* Mg₂In₆Sn [P1̄, no. 2]: linear response in r²SCAN electron-phonon coupling λ 1.03
* Y₂GeSe [R3̄m, no. 166]: linear response in r²SCAN electron-phonon coupling λ 0.12